GGA-PBEsol predicts that rhombohedral LaLiAuAg [R3m, #160] has an orientation-averaged ρλ product of 18.22 10⁻¹⁶ Ω m², a ρ0λ within the basal plane of 17.39 10⁻¹⁶ Ω m², a ρ × λ parallel to the c axis of 20.15 10⁻¹⁶ Ω m², a Hill-averaged Poisson ratio of 0.398, an isotropic aggregate VP of 3.019 km s⁻¹ and a polycrystalline shear wave velocity of 1.242 km s⁻¹.